Computed values

Formula; Symmetry; Theory; Remark; Result
USi3 (uranium silicide); Pm-3m; r²SCAN; -; "ω_max 333 cm^-1; average phonon frequency 219 cm^-1; θD (from mean phonon frequency) 420 K; widest gap in the phonon density of states 99 cm^-1; zero-point energy correction 40.8 meV atom⁻¹; specific isochoric heat capacity cv at T = 298 K 0.279 J/g·K"
InCrVF6 (indium chromium vanadium fluoride); P312; r2SCAN+U; -; "ω_max 561 cm^-1; highest zone-center longitudinal optical phonon frequency 555 cm^-1; average phonon frequency 267 cm^-1; θD (from mean phonon frequency) 512 K; widest gap in the phonon density of states 44 cm^-1; zero-point energy correction 49.6 meV atom⁻¹"
Ge5As2Te8; P-3m1; r2SCAN+rVV10; "has imaginary modes; may be too low, without LO-TO splitting"; ω_max 188 cm^-1
CsPb; I41/acd; r²SCAN; -; "ω_max 133 cm^-1; average phonon frequency 53 cm^-1; θD (from mean phonon frequency) 102 K; widest gap in the phonon density of states 36 cm^-1; zero-point energy correction 9.9 meV atom⁻¹; specific isochoric heat capacity cv at T = 298 K 0.146 J/g·K"
InSb3S6; P21/m; r2SCAN+rVV10; -; "ω_max 340 cm^-1; highest zone-center longitudinal optical phonon frequency 340 cm^-1"
SrRuO4; I41/a; r²SCAN; -; "ω_max 846 cm^-1; average phonon frequency 323 cm^-1; θD (from mean phonon frequency) 619 K; widest gap in the phonon density of states 375 cm^-1; zero-point energy correction 60.0 meV atom⁻¹; specific isochoric heat capacity cv at T = 298 K 0.469 J/g·K"
sternbergite (Fe2AgS3); -; r²SCAN; -; "ω_max 396 cm^-1; highest zone-center longitudinal optical phonon frequency 394 cm^-1; average phonon frequency 204 cm^-1; θD (from mean phonon frequency) 392 K; widest gap in the phonon density of states 32 cm^-1; zero-point energy correction 38.0 meV atom⁻¹"
Ba2MgP2 (barium magnesium phosphide); Cmc21; r2SCAN+rVV10; -; "ω_max 335 cm^-1; highest zone-center longitudinal optical phonon frequency 335 cm^-1; average phonon frequency 163 cm^-1; θD (from mean phonon frequency) 313 K; widest gap in the phonon density of states 27 cm^-1; zero-point energy correction 30.3 meV atom⁻¹"
FeGaF6; R-3; r2SCAN+U; -; "ω_max 661 cm^-1; highest zone-center longitudinal optical phonon frequency 661 cm^-1; average phonon frequency 305 cm^-1; θD (from mean phonon frequency) 585 K; widest gap in the phonon density of states 41 cm^-1; zero-point energy correction 56.7 meV atom⁻¹"
LiH2AsO4; Pna21; r²SCAN; -; "ω_max 2884 cm^-1; highest zone-center longitudinal optical phonon frequency 2884 cm^-1; average phonon frequency 710 cm^-1; θD (from mean phonon frequency) 1361 K; widest gap in the phonon density of states 1251 cm^-1; zero-point energy correction 132.0 meV atom⁻¹"
KPrF4 (potassium praseodymium fluoride); Pnma; r²SCAN; -; "ω_max 428 cm^-1; highest zone-center longitudinal optical phonon frequency 428 cm^-1; average phonon frequency 226 cm^-1; θD (from mean phonon frequency) 433 K; widest gap in the phonon density of states 0 cm^-1; zero-point energy correction 42.0 meV atom⁻¹"
AgTaS3; Cmcm; r²SCAN; may be too low, without LO-TO splitting; ω_max 391 cm^-1